First-principles data

With r2SCAN, we obtain for TiZn2Al [P4/mmm] a conventional cell volume of 59.04 Å³ and a number of atoms in the cell of 4.